Simulation summary

Q: What does DFT (r2SCAN) give for a random alloy of Cr0.5Mo0.5 (Im-3m)?
A: The volume is 14.3 Å^3/atom.

Task: estimate the DFT (r2SCAN) result for CsMgPdF6 (Imma).
Answer: unsigned quadrupole coupling constant (QCC) of Mg 10.5 MHz and highest Mg NQR frequency 3.13 MHz

Q: What does DFT (r2SCAN) give for the LaCu₂/β-Ga₂O₃ (100) contact?
A: The specific interfacial energy is -2.86 J/m2.

Task: estimate the DFT (r2SCAN) result for CrZn₂ (P6₃/mmc, No. 194).
Answer: volume 14.2 Å^3/atom

Q: What does rev-vdW-DF2 give for Ta₂WMoS₈ (P3m1, No. 156)?
A: The density of states N(E) averaged over approximately E_F ± 0.4 eV is 0.329 states/eV per atom.

Q: What does HSE06 with spin–orbit coupling give for La₂OTe₂ (Ibam, No. 72)?
A: The thermoelectric power of the undoped crystal parallel to the a axis at 300 K is 217 uV/K, the thermoelectric power of the undoped crystal parallel to the a axis at 600 K is 81 uV/K, the thermoelectric power of the undoped crystal parallel to the a axis at 900 K is 42 uV/K, the undoped thermopower at 300 K with ∇T along b is -541 uV/K, the undoped thermopower at 600 K with ∇T along b is -329 uV/K and the undoped thermopower at 900 K with ∇T along b is -254 uV/K.

Task: estimate the DFT (r2SCAN) result for the (100) surface of EuCu4Al8 (I4/mmm) (ending in Al over Al and 4 Cu and, on the other side, ending in EuAl4 over Al).
Answer: mean surface energy γ 1.14 J/m2 and mean tensile surface stress τ (in-plane average) 2.0 N/m

Q: What does DFT (r2SCAN) give for TaNb2C3 (C2/m) (remark: metallic, and in good metals electrons carry most of the heat)?
A: The B/G is 1.46, the longitudinal speed of sound is 7.86 km s⁻¹, the shear wave velocity is 4.71 km s⁻¹, the Debye sound velocity v_D is 5.21 km s⁻¹, the Debye temperature θ_D is 693 K and the glass limit of κ_lat is 1.9 W/m-K.

Task: estimate the r2SCAN with HSE06 band edges result for S on Zn's site in Cd2ZnS3 (Imm2) (in the growth that favours it most).
Answer: ΔE_f(q = +3) with the Fermi energy at the VBM 1.49 eV, ΔE_f(q = +2) with the Fermi energy at the VBM 1.04 eV, ΔE_f(q = +1) with the Fermi energy at the VBM 1.35 eV, ΔE_f(q = 0) with the Fermi energy at the VBM 2.24 eV, ΔE_f(q = -1) with the Fermi energy at the VBM 4.05 eV and ΔE_f(q = -2) with the Fermi energy at the VBM 5.91 eV

Task: estimate the DFT (r2SCAN) result for Y6In3Al (P21/m).
Answer: total magnetic moment per atom 0.00 μB/atom

Q: What does r2SCAN+rVV10 with HSE06 band edges give for Pm-3m ThRh3(100) on F-43m ScPtSb(100) (remark: this method failed a lab check: a barrier's change between two metals on one substrate)?
A: The barrier height Φ_Bn is 0.95 eV and the barrier height Φ_Bp is -0.18 eV.

Task: estimate the DFT (r2SCAN) result for Ca₂Ir₂Zn₃ (C2/m, No. 12).
Answer: mean atoms-in-molecules (AIM) charge on Ca 1.36 e, mean atoms-in-molecules (AIM) charge on Ir -1.47 e and mean atoms-in-molecules (AIM) charge on Zn 0.07 e